Rb4Nd3SmSe8 (R-3m) / r2SCAN+rVV10 / formation enthalpy -2.0 eV atom⁻¹